Q: What does DFT-r2SCAN give for Co3FeP4 (Pm)?
A: The single-crystal elastic constant C11 is 395 GPa, the single-crystal elastic constant C12 is 155 GPa, the single-crystal elastic constant C13 is 105 GPa, the single-crystal elastic constant C22 is 320 GPa, the single-crystal elastic constant C23 is 148 GPa and the single-crystal elastic constant C33 is 369 GPa.

When ZrN (Fm-3m) is measured, the bulk modulus is 248 GPa.
Q: What does DFT (LDA) give for rock-salt ZrN (Fm-3m)?
A: The bulk modulus K is 285 GPa.

Task: estimate the DFT-r2SCAN result for Be2SnSiP4 (I-4).
Answer: electron Fröhlich coupling constant 0.166, stabilisation energy of the electron polaron 8.2 meV, polaron mass for electrons 0.35 mₑ, dimensionless Fröhlich hole–phonon coupling constant 0.169, E_bind of the hole polaron 8.3 meV and effective mass of the hole polaron 0.34 mₑ

Task: estimate the DFT-r2SCAN result for In4NiNd (Cmcm).
Answer: Nd 5d projected DOS at the Fermi level (states/eV per Nd atom) 0.59, Ni 3d projected DOS at the Fermi level (states/eV per Ni atom) 0.38, In 5s projected DOS at the Fermi level (states/eV per In atom) 0.056 and In 5p projected DOS at the Fermi level (states/eV per In atom) 0.22

Task: estimate the r²SCAN+SOC result for the (100) surface of CaTl2Br4 (C2/m) (18.3 Å film).
Answer: surface ionisation energy 6.4 eV

Task: estimate the DFT-r2SCAN result for RhFeNb6 (I4/mmm).
Answer: V/N 17 Å³/atom

Task: estimate the HSE06 with spin–orbit coupling result for holes in CdCu2SiTe2S2 (C2).
Answer: Seebeck coefficient at 900 K and a carrier concentration of 1e+18 cm⁻³ 665 μV K⁻¹, Seebeck coefficient at 900 K and a carrier concentration of 1e+19 cm⁻³ 469 μV K⁻¹, Seebeck coefficient at 900 K and a carrier concentration of 1e+20 cm⁻³ 288 μV K⁻¹ and Seebeck coefficient at 900 K and a carrier concentration of 1e+21 cm⁻³ 146 μV K⁻¹

Task: estimate the DFT-r2SCAN result for Ir2TcW (Cmcm).
Answer: electronic density of states N(EF) with SO coupling 0.51 per eV per atom

Task: estimate the optB88-vdW result for Rh7Y (Fm-3m).
Answer: DOS within ~0.4 eV of EF 1.058 states/eV per atom

Task: estimate the DFT-r2SCAN result for Mg5Pd2 (P63/mmc).
Answer: L* (CIELAB colour) 90, CIE 1976 a* coordinate -2, b* 4 and chroma C* 5

Q: What does DFT-r2SCAN give for GaMnCrTa (F-43m)?
A: The N(EF) is 0.030 per eV per atom.

Q: What does DFT-r2SCAN give for Sc5Ga2Bi2 (Cmce)?
A: The free-carrier plasma frequency is 1.02 eV, the root-mean-square Fermi velocity is 1.61 ×10⁵ m/s, the electrical resistivity times electron MFP is 85.4 ×10⁻¹⁶ Ω m², the smallest intraband plasma frequency is 0.63 eV, the maximum plasma frequency is 1.24 eV and the resistivity–mean free path product along the best axis is 59.3 ×10⁻¹⁶ Ω m².